Calculated properties

formula & space group & theory & result \\
\hline
Li3AlF6 & C2/m & r2SCAN meta-GGA & volume of the unit cell (20 atoms) 190.0 Å³ \\
MnTl12 & Im-3 & GGA-PBEsol & volume of the unit cell (26 atoms) 714.0 Å³; volume per atom 27.46 Å³ \\
CuAl2-type Zr2Ni & - & PET-OMat-S (machine-learned potential) & volume of the unit cell (12 atoms) 221.5 Å³ \\
Y6Pt3Al2Ga & C2 & HSE03 & volume of the unit cell (Z = 2) 559.1 Å³ \\
Cs2LiInCl6 & Fm-3m & TPSS & volume of the unit cell (Z = 4) 1140 Å³; volume per atom 28.50 Å³ \\
Li2AuGa & F-43m & LAK & volume of the unit cell (16 atoms) 244.7 Å³ \\
CsAuTe3 & C2/c & r²SCAN+rVV10 & volume of the unit cell (20 atoms) 750.8 Å³; volume per atom 37.54 Å³ \\
InGaAs2 & P3m1 & DFT-LDA & volume of the unit cell 99.04 Å³; number of formula units Z 1 \\
Li4ZrTiO6 & C2/m & r2SCAN meta-GGA & volume of the unit cell (24 atoms) 222.7 Å³; volume per atom 9.280 Å³ \\
Na3LuSb2 & I-42d & r2SCAN meta-GGA & volume of the unit cell (24 atoms) 754.3 Å³; volume per atom 31.43 Å³ \\
Cs2Nb2B2O9 & Cm & r2SCAN meta-GGA & volume of the unit cell (Z = 2) 484.5 Å³ \\
In3Al4Sb7 & R3m & HSE06 hybrid DFT & volume of the unit cell (hexagonal axes, 42 atoms) 1331 Å³ \\
CaSc3(BO3)4 & R32 & r2SCAN meta-GGA & volume of the unit cell (hexagonal axes) 660.6 Å³; number of atoms in the cell 60 \\
K6VP4 & P6_3mc & r²SCAN+rVV10 & volume of the unit cell (Z = 2) 677.4 Å³ \\
PdCuZn2 & Fm-3m & r2SCAN meta-GGA & volume of the unit cell 212.9 Å³; number of formula units Z 4 \\
Cr2PoO6 & C2/c & r²SCAN+rVV10 & volume of the unit cell 404.6 Å³; number of atoms in the cell 36 \\
Ca3Cu2Pb2As4 & P-3m1 & r²SCAN+rVV10 & volume of the unit cell (11 atoms) 261.9 Å³ \\
Mo3O & P-31c & GGA-PBEsol & volume of the unit cell (Z = 4) 209.3 Å³ \\
W3CoB3 & Cmcm & r2SCAN meta-GGA & volume of the unit cell (Z = 4) 285.6 Å³ \\
Ru2GeP & P2_1/c & r2SCAN meta-GGA & volume of the unit cell (Z = 4) 224.0 Å³ \\
Nb3AsTe3 & P63/m & r²SCAN+rVV10 & volume of the unit cell (14 atoms) 336.3 Å³; volume per atom 24.02 Å³ \\
NbV2C & Cmcm & r²SCAN+SOC & volume of the unit cell (Z = 4) 189.5 Å³; volume per atom 11.84 Å³ \\
Ba9In3N2 & P-3m1 & r2SCAN meta-GGA & volume of the unit cell (14 atoms) 539.1 Å³ \\
PaC & P4/mmm & r²SCAN+rVV10 & volume of the unit cell 114.1 Å³; number of formula units Z 3 \\